DFT results

According to PW91, GaMn2NNi (P4/mmm) (remark: other calculations of this phase find no net moment) has a magnetic moment of 3.25 μB/formula unit. According to r2SCAN+U, MoO7Y3 (C222_1) has a magnetic moment of 1.00 μB/formula unit. According to r2SCAN+rVV10, Nb3Se8V (R-3m) has a magnetic moment of 0.00 μB/formula unit. According to r2SCAN, BeP2Zn2 (P4_2/nmc) has a magnetic moment of 0.00 μB/formula unit.